WMoS₃Se in P3m1, no. 156
functional: PET-OMat-S+D3(BJ) (machine-learned potential)
volume of the conventional unit cell (12 atoms): 217.1 Å³

Ba₅Cd in C2/m, no. 12
functional: r2SCAN
volume of the conventional unit cell: 673.0 Å³
number of formula units Z: 2
volume per atom: 56.09 Å³

Ta₄IrC₃ in P6₃/mmc, no. 194
functional: r2SCAN
unit cell volume: 200.3 Å³
number of atoms in the cell: 16

TaRh₂ in Cmcm, no. 63
functional: PET-MAD-S 1.6 (machine-learned potential)
unit-cell volume (Z = 4): 180.4 Å³

arsenopyrite (FeAsS)
functional: PET-OMAD-S (machine-learned potential)
conventional cell volume (12 atoms): 166.9 Å³
volume per atom: 13.91 Å³

GaBN₂ in P4̄m2, no. 115
functional: PBEsol
unit cell volume: 33.43 Å³
number of formula units Z: 1

SrCu in R3̄m, no. 166
functional: PET-OMat-S (machine-learned potential)
cell volume V (hexagonal axes): 371.7 Å³
number of formula units Z: 6

Ba₂As in I4/mmm, no. 139
functional: PBEsol
cell volume V (Z = 4): 428.0 Å³